Formula	Symmetry	Case	Functional	Remark	Seebeck coefficient at 600 K (doping 1e+18 per cm³) [μV/K]	Seebeck coefficient at 600 K (doping 1e+19 per cm³) [μV/K]	Seebeck coefficient at 600 K (doping 1e+20 per cm³) [μV/K]	Seebeck coefficient at 600 K (doping 1e+21 per cm³) [μV/K]
Bi4MgO8	P-1	p-type carriers	r2SCAN + spin-orbit coupling	The undoped crystal's own electrons and holes change the coefficient by 10 μV/K or more up to 10¹⁹ per cm³ at 900 K, and the second set's often at heavier doping and lower temperature too. Those values hang on the gap, and on giving electrons and holes the same relaxation time. r2SCAN usually makes a gap too narrow. HSE06 gives these bands a gap of 1.68 eV	737	539	342	155